Computed values

orthorhombic Ti5Be2B8 (Amm2), element: Ti / r2SCAN, harmonic, at constant volume / harmonic vibrational heat capacity at 298 K calculated with r2SCAN 226 J/(mol K)
CrP4 (C2/c) / r²SCAN / C_V at 50 K 7.5 J/(mol K) / C_V at 100 K 35.5 J/(mol K) / C_V at 200 K 81.0 J/(mol K) / C_V at 298 K 101.0 J/(mol K) / C_V at 600 K 118.0 J/(mol K) / C_V at 1000 K 122.5 J/(mol K)